Simulation summary

formula, space group, theory, result
hexagonal bismuth(III) phosphate, No. 152, r2SCAN, unit cell volume 275.0 Å³; number of formula units Z 3
In3AlN4, C2/m, PET-OMAD-S (machine-learned potential), volume of the conventional unit cell 370.6 Å³; number of atoms in the cell 32; volume per atom 11.58 Å³
PbLaLi2, No. 225, PBE, volume of the conventional unit cell (16 atoms) 362.6 Å³
Zn3HgBe2Te6, No. 156, PBEsol, conventional cell volume 323.5 Å³; number of formula units Z 1